Simulation summary

1. InLi₃O₃ (space group P-31m, #162): r²SCAN+rVV10 total magnetic moment 0.00 μB/formula unit
2. Ti5Pt2C4 (space group R-3m): r2SCAN total spin moment 0.00 μB per formula unit
3. BiY₃O₆ (space group P2₁, #4): r²SCAN+rVV10 net magnetic moment 0.00 μB/formula unit
4. O'3-sodium nickel dioxide: optB86b-vdW magnetic moment 1.0 μB per formula unit
5. VMoSe₄ (space group P-6m2, #187): rev-vdW-DF2 magnetic moment 0.86 μB per formula unit
6. CrAuS₂ (space group R-3m, #166): r²SCAN+rVV10 total magnetic moment per formula unit 0.00 μB
7. Cu₃Co (space group Cmmm, #65): WC (remark: another spin order may be lower) total magnetic moment per formula unit 1.29 μB
8. potassium hafnium fluoride (space group C2/c, #15): r2SCAN net moment per formula unit 0.00 μB
9. rutile-type chromium(IV) oxide: r2SCAN total magnetic moment per formula unit 2.00 μB
10. GaCuLa₄As₂F₂ (space group C2/m, #12): r2SCAN total spin moment per formula unit 0.00 μB
11. TlRh₂Zr₂Li₂Sb (space group P-4m2, #115): r2SCAN net magnetic moment 0.00 μB per formula unit
12. SnCdCu₂O₄ (space group P-3m1, #164): LDA magnetic moment per formula unit 0.49 μB
13. Pt₃Na₂Si₅ (space group Ibam, #72): r2SCAN magnetic moment 0.00 μB/formula unit
14. BiPbLiF₈ (space group I-4, #82): r2SCAN total magnetic moment per formula unit 0.00 μB
15. Mn3Co3S8 (space group R-3m): PBE net magnetic moment 6.0 μB/formula unit
16. Tc₇Nb₁₁O₅₂ (space group P1, #1): r2SCAN net magnetic moment per f.u. 0.00 Bohr magnetons
17. indium orthovanadate-I: r2SCAN magnetic moment per formula unit 0.00 μB
18. Pd3Te8 (space group R-3m): r2SCAN net moment per formula unit 0.00 μB
19. Sr₂CO₄ (space group Pnma, #62): r2SCAN total magnetic moment 0.00 μB per formula unit
20. CsNi₂Se₂ (space group I4/mmm, #139): PBE magnetic moment 1.32 μB/formula unit
21. chromium monoselenide (space group P4₂/mmc, #131): r2SCAN total magnetic moment 4.0 μB/formula unit
22. PtLi₂Cl₆ (space group P-31m, #162): r²SCAN+rVV10 net moment 0.00 μB/formula unit
23. MoCu₂Cl₆ (space group R3, #146): vdW-DF2 (remark: another spin order may be lower) net moment 2.00 μB/formula unit
24. SnBe₆Zn₆CuS₁₄ (space group R3, #146): r²SCANh total magnetic moment 0.00 μB per formula unit